formula  space group  method  remark  formation energy [eV per atom]
Ge2As4S9F2  C2/m  HSE06+D3  -  -0.50
LaIr2SnSb  P4/nmm  r2SCAN+SOC  -  -0.72
Cu3TaSe3Te  R3m  vdW-DF-C09  -  -0.27
CaSbSe2F  P4/nmm  r2SCAN+rVV10  -  -1.88
Mn2CuBi2  P-6m2  DFT-r2SCAN  -  0.14
La2Pt6P3  I41/amd  DFT-r2SCAN  -  -1.11
VNi4Ge  C2/m  DFT-r2SCAN  -  -0.23
CrThO4(IO3)2  P212121  DFT-r2SCAN  -  -1.57
CePrH2Cl4  P-6m2  r2SCAN+rVV10  -  -2.08
Cu2GaS3  Imm2  DFT-r2SCAN  -  -0.58
Ta4C3P  R-3m  r2SCAN+SOC  doubtful: it includes the strain energy of another functional's geometry  -0.68
TlZrS2Cl  P21/m  PET-OMat-S (machine-learned potential)  -  -1.40